compound & functional & result \\
\hline
Fm-3m Xe(111) on P-3m1 SrMg2As2(0001) & r2SCAN+rVV10 & work of separation per unit area 0.171 J/m2; smallest cross-interface atomic separation 3.43 angstrom; interfacial dipole -0.854 eV \\
C2/m HgCdO2(100) on I-42m Cu2CdSnTe4(101) & r2SCAN+rVV10 & work of separation per unit area 0.72 J/m2; smallest cross-interface atomic separation 2.03 angstrom; interfacial dipole -0.19 eV \\
VN (100) on Zr (101̄1), fit 2 & r2SCAN+rVV10 & work of separation per unit area 3.50 J/m2; smallest cross-interface atomic separation 2.12 angstrom; work function of VN minus that of Zr -0.159 eV \\
Ca₄Sb₂O (001) on Ca₄As₂O (001) & r2SCAN+rVV10 & work of separation per unit area 1.29 J/m2; smallest cross-interface atomic separation 3.01 angstrom; interfacial dipole 0.603 eV \\